First-principles data

Cs3PdH5 (space group P4/mbm) by r2SCAN => Cs 5p orbital occupancy per atom 6.0, normalized first moment of the occupied Cs 5p projected density of states about the VBM -8.59 eV, Pd 4d orbital occupancy per atom 9.3, normalized first moment of the occupied Pd 4d projected density of states about the VBM -1.92 eV, H 1s orbital occupancy per atom 1.4, normalized first moment of the occupied H 1s projected density of states about the VBM -2.14 eV
Nb2SnO6 (space group C2/c), V_Sn migration, ion charge: 2, path: the easiest by r²SCAN on a learned potential's paths => migration energy 1.39 eV
zircon-type HfSiO4, Si-site P (PSi) by HSE06 (remark: shallow levels aren't counted) => highest stable charge state 1 e
GaPd6Mg12 (space group R-3) by r2SCAN => Im ε_inter at ħω = 3 eV 7.4, Im ε_inter at ħω = 5 eV 3.2